Simulation summary

DFT-r2SCAN predicts that TiNbAlC (P63mc) has a magnitude of the Nb quadrupole coupling constant of 28.5 MHz, a frequency of the uppermost Nb NQR line of 4.75 MHz, a principal EFG component Vzz at the Al site of -4.27 ×10²¹ V/m², an asymmetry parameter η of the Al EFG tensor of 0.00, a magnitude of the Al quadrupole coupling constant of 15.1 MHz and a frequency of the uppermost Al NQR line of 4.54 MHz. r2SCAN+rVV10 predicts that BaCu2HfSe4 (I222, No. 23) has a magnitude of the Cu quadrupole coupling constant of 38.5 MHz, a frequency of the uppermost Cu NQR line of 19.3 MHz, a principal EFG component Vzz at the Hf site of 6.25 ×10²¹ V/m², an asymmetry parameter η of the Hf EFG tensor of 0.88, a magnitude of the Hf quadrupole coupling constant of 510 MHz and a frequency of the uppermost Hf NQR line of 100 MHz. r2SCAN+rVV10 gives Cs(NH3)OH (C2/m) a magnitude of the O quadrupole coupling constant of 8.32 MHz, a frequency of the uppermost O NQR line of 2.49 MHz, a principal EFG component Vzz at the N site of -6.80 ×10²¹ V/m², an asymmetry parameter η of the N EFG tensor of 0.04, a magnitude of the N quadrupole coupling constant of 3.36 MHz and a frequency of the uppermost N NQR line of 2.55 MHz. DFT-r2SCAN gives Pd12Cu6Sb (R-3, No. 148) a magnitude of the Sb quadrupole coupling constant of 40.6 MHz and a frequency of the uppermost Sb NQR line of 12.2 MHz.